Computed values

[r2SCAN+U] FeO6PtSn in P4_2nm, no. 102: Pugh ratio (K/G) = 2.55, compressional wave velocity = 6.56 km/s, shear wave velocity = 3.33 km/s, average speed of sound = 3.73 km/s, Debye temperature = 496 K, glass limit of κ_lat = 1.5 W/(m·K)
[r2SCAN] Cd8Ge4Sr3 in I4/mmm, no. 139 (remark: metallic, and in good metals electrons carry most of the heat): Pugh ratio (K/G) = 1.67, compressional wave velocity = 3.79 km/s, shear wave velocity = 2.19 km/s, average speed of sound = 2.43 km/s, Debye temperature = 249 K, glass limit of κ_lat = 0.54 W/(m·K)
[r2SCAN] CaNaO4V in Cmcm, no. 63: Pugh ratio (K/G) = 2.12, compressional wave velocity = 6.53 km/s, shear wave velocity = 3.51 km/s, average speed of sound = 3.92 km/s, Debye temperature = 486 K, glass limit of κ_lat = 1.3 W/(m·K)
[r2SCAN+rVV10] YBiSe3 in R3m: Pugh ratio (K/G) = 1.68, compressional wave velocity = 3.15 km/s, shear wave velocity = 1.82 km/s, average speed of sound = 2.02 km/s, Debye temperature = 196 K, glass limit of κ_lat = 0.40 W/(m·K)
[r2SCAN] Ba2MgAg3In4 in P-4m2 (remark: metallic, and in good metals electrons carry most of the heat): Pugh ratio (K/G) = 2.91, compressional wave velocity = 3.18 km/s, shear wave velocity = 1.54 km/s, average speed of sound = 1.74 km/s, Debye temperature = 171 K, glass limit of κ_lat = 0.38 W/(m·K)
[r2SCAN] TiTa2Nb2B6 in Cmmm (remark: metallic, and in good metals electrons carry most of the heat): Pugh ratio (K/G) = 1.24, compressional wave velocity = 7.87 km/s, shear wave velocity = 4.91 km/s, average speed of sound = 5.41 km/s, Debye temperature = 734 K, glass limit of κ_lat = 2.0 W/(m·K)
[r2SCAN+rVV10] PS4SnTl in Pna2_1, no. 33: Pugh ratio (K/G) = 1.97, compressional wave velocity = 2.94 km/s, shear wave velocity = 1.62 km/s, average speed of sound = 1.80 km/s, Debye temperature = 184 K, glass limit of κ_lat = 0.41 W/(m·K)
[r2SCAN] Cr4GeS8 in F-43m: Pugh ratio (K/G) = 1.59, compressional wave velocity = 5.60 km/s, shear wave velocity = 3.28 km/s, average speed of sound = 3.63 km/s, Debye temperature = 409 K, glass limit of κ_lat = 0.97 W/(m·K)